Calculated properties

When Al3Cu (P-3m1) is calculated with PBEsol, the unit cell volume is 58.81 Å³ and the number of atoms in the cell is 4. When BiCuCa (F-43m) is calculated with PET-OMAD-S (machine-learned potential), the conventional cell volume (Z = 4) is 285.1 Å³.